crystal; theory; remark; theoretical band gap (tail states excluded) [eV]
amorphous Ge21Si9Se45.5Te24.5; DFT-HSE06; a learned potential made the glass; 1.863
amorphous AsTe (atomic ratio As:Te = 56:44); DFT-HSE06; a learned potential made the glass; 1.390